Calculated properties

Y3PdAl2 (space group P4/mmm) by r2SCAN meta-GGA => ΔE_hull 42 meV per atom, E_coh per atom 4.53 eV atom⁻¹, density of states at the Fermi level 0.36 per eV per atom, unenhanced Sommerfeld coefficient γ 5.10 mJ/(mol K²), mass per unit volume 5.18 g/cm³
Hf₃NiIr₂GaAl₂ (space group Amm2) by r2SCAN meta-GGA => ΔE_hull 10 meV per atom, E_coh per atom 6.23 eV atom⁻¹, density of states at the Fermi level 0.27 per eV per atom, unenhanced Sommerfeld coefficient γ 5.76 mJ/(mol K²), mass per unit volume 12.43 g/cm³, formation energy with SOC -0.896 eV atom⁻¹
Mn₃NiAl₄ (space group Pmmm) by r2SCAN meta-GGA => ΔE_hull 43 meV per atom, E_coh per atom 3.96 eV atom⁻¹, density of states at the Fermi level 0.45 per eV per atom, unenhanced Sommerfeld coefficient γ 8.56 mJ/(mol K²), mass per unit volume 5.22 g/cm³
Ta2Rh2Pt (space group C2/m) by r2SCAN meta-GGA => ΔE_hull 86 meV per atom, E_coh per atom 7.07 eV atom⁻¹, density of states at the Fermi level 0.67 per eV per atom, unenhanced Sommerfeld coefficient γ 7.85 mJ/(mol K²), mass per unit volume 16.27 g/cm³, formation energy with SOC -0.576 eV atom⁻¹